Calculated properties

Ba₂SnB₆O₁₂ in R-3, rhombohedral, (0001) surface by DFT-r2SCAN => depth of the valence band maximum below the vacuum level in semilocal DFT 4.66 eV, surface EA (semi-local DFT) 0.94 eV
AlGeH₃CO₃ in R-3, rhombohedral, (0001) surface by r2SCAN+rVV10 => depth of the valence band maximum below the vacuum level in semilocal DFT 6.10 eV, surface EA (semi-local DFT) 1.19 eV